First-principles data

[DFT-r2SCAN] Ru₂VIn (P4/mmm): energy of formation = -0.28 eV per atom
[rVV10] 1T-Sc2CCl2 (P-3m1): energy of formation = -1.73 eV per atom
[r2SCAN+rVV10] BeGaAsTe (P222₁): energy of formation = -0.42 eV per atom
[DFT-PBEsol] CaTi₃N₄ (R-3m): energy of formation = -1.73 eV per atom
[DFT-r2SCAN] Ba₂Pt₃ZnGa₄ (P-4m2): energy of formation = -0.75 eV per atom
[r2SCAN+rVV10] BaSrErTaO6 (Cm): energy of formation = -3.56 eV per atom
[DFT-r2SCAN] NbVRe2B4 (Amm2): energy of formation = -0.55 eV per atom
[DFT-PBEsol] Ba4CaBi2O2 (P4/mmm): energy of formation = -1.75 eV per atom
[DFT-r2SCAN] Cr₄AuGaC₂ (P-6m2): energy of formation = -0.04 eV per atom
[DFT-r2SCAN] Ba₃Mn₄Hg₂As₄ (C2/m): energy of formation = -0.87 eV per atom
[DFT-r2SCAN] BaZnCr₂O₈ (R-3): energy of formation = -2.15 eV per atom
[r2SCAN+U] Y₂Mo₂O₇ (I4₁/a): energy of formation = -2.96 eV per atom
[r2SCAN+rVV10] CoIrBi6 (C2/m): energy of formation = 0.04 eV per atom
[AM05] WAg₅ (R32): energy of formation = 0.58 eV per atom
[DFT-HSE06] Ba3Al2Sb4 (Pnnm): energy of formation = -0.88 eV per atom
[DFT-r2SCAN] Y4HfN5 (C2/m): energy of formation = -1.98 eV per atom